formula  space group  theory  other spins edge below the valence band top [eV]  other spins edge above the conduction band bottom [eV]
Cr₄CeS₈  R-3m  DFT (r2SCAN)  0.25  0.32
Np₂LaNa₃Te₆  C2/m  r2SCAN+rVV10  0.95  0.33
PuNpTlO₆  C2/m  r2SCAN+U  0.51  0.79
CaMn₃P₄O₁₄  P2₁/c  r2SCAN+U  0.08  0.19
Pu₂LaNa₃Te₆  C2/m  r2SCAN+rVV10  0.79  0.97
WY₃O₇  Cmcm  r2SCAN+U  1.59  0.44
PuLiKO₃  P2₁/m  r2SCAN+U  1.68  1.21
silver chromium diselenide  P-3m1  DFT (r2SCAN)  0.09  1.03
Re₂EuO₈  P-3m1  r2SCAN+rVV10  4.09  0.21
BaMnPuO6  P-31c  r2SCAN+U  0.48  0.83
NaMn2H2Si3BO11  P-1  r2SCAN+U  1.79  0.35
Sr₆ScCrB₆O₁₈  R-3  r2SCAN+U  0.54  0.62